Simulation summary

crystal, symmetry, theory, result
CsHg2Cl2, P4/mmm, r2SCAN+rVV10, cell volume V (Z = 1) 174.8 Å³
NbWHfC3, P3m1, HSE, unit cell volume (6 atoms) 84.21 Å³; volume per atom 14.03 Å³
Mg2Sc6C, Fm-3m, r²SCAN, unit cell volume (Z = 4) 788.9 Å³
LaCeH2I4, P-6m2, r2SCAN+rVV10, unit cell volume (Z = 1) 236.1 Å³; volume per atom 29.51 Å³
Mn2Au3Al, P4mm, GGA-PBEsol, cell volume V (Z = 1) 94.47 Å³
titanite (calcium titanium silicate), C2/c, vdW-DF2, unit-cell volume (32 atoms) 390.1 Å³
Tl3AsSe2S, Cm, SevenNet-l3i5 (machine-learned potential), conventional cell volume 437.4 Å³; number of formula units Z 2; volume per atom 31.24 Å³
TiNb, Cmmm, GGA-PBE, volume of the conventional unit cell (4 atoms) 70.10 Å³; volume per atom 17.52 Å³
Co3Ge, Fm-3m, r²SCAN, cell volume V (Z = 4) 180.6 Å³
Si3SeS5, C2/m, r2SCAN+rVV10, volume of the conventional unit cell (72 atoms) 1791 Å³
MgCu4P2, P42/mnm, r²SCAN, unit cell volume (Z = 2) 189.4 Å³
rock-salt MgSe, Fm-3m, DFT-LDA, volume of the conventional unit cell 157.2 Å³; number of atoms in the cell 8
Pd6SnSb2, P-62m, r²SCAN, unit cell volume 154.5 Å³; number of atoms in the cell 9
MgBeF4, Cmcm, GGA-PBEsol, volume of the conventional unit cell (Z = 4) 257.8 Å³
NiPdSi2, P21/m, SevenNet-0 (machine-learned potential), volume of the conventional unit cell (8 atoms) 109.9 Å³
SrPd2Al5, Immm, r²SCAN, unit cell volume 302.2 Å³; number of atoms in the cell 16
gold (Au), Im-3m, AM05, cell volume (2 atoms) 33.96 Å³; volume per atom 16.98 Å³
α-Si3N4, P31c, r²SCAN, cell volume 292.5 Å³; number of formula units Z 4
Zr2InAs, Cm, GGA-PBEsol, volume of the conventional unit cell (Z = 2) 174.5 Å³
Pt6GaAl, P4/mmm, revTPSS, unit-cell volume (8 atoms) 116.9 Å³
AgNpSe2, P21/c, r²SCAN, cell volume V (Z = 4) 391.8 Å³
ZrCr2Mn, F-43m, MACE-MPA-0 (machine-learned potential), volume of the conventional unit cell 225.7 Å³; number of formula units Z 4; volume per atom 14.11 Å³
TiNb3C2, P3m1, r²SCAN, cell volume (Z = 1) 83.08 Å³; volume per atom 13.85 Å³
Cu3Se2S, Cmcm, r²SCAN, unit cell volume 444.2 Å³; number of formula units Z 4
LaTi2BiO6, R32, PET-OMat-S (machine-learned potential), conventional cell volume (hexagonal axes) 373.7 Å³; number of atoms in the cell 30; volume per atom 12.46 Å³
BaSrAuGa, R3m, HSEsol, "volume of the unit cell (hexagonal axes, 12 atoms) 447.8 Å³; volume per atom 37.32 Å³"
Zr6OsBi2, P-62m, r²SCAN, cell volume V 204.4 Å³; number of atoms in the cell 9
SiAsH, P3m1, r²SCAN, cell volume (3 atoms) 61.77 Å³
La2YMgCo, P4/mmm, r²SCAN, volume of the conventional unit cell (5 atoms) 150.8 Å³
Fe2Ni2Ir, P42/mnm, r²SCAN, unit cell volume 240.8 Å³; number of atoms in the cell 20
HfTiSi, P-62m, mBEEF, unit-cell volume 151.0 Å³; number of atoms in the cell 9; volume per atom 16.78 Å³
CdCoOS, P4/nmm, GGA-PBEsol, unit-cell volume 116.5 Å³; number of atoms in the cell 8; volume per atom 14.56 Å³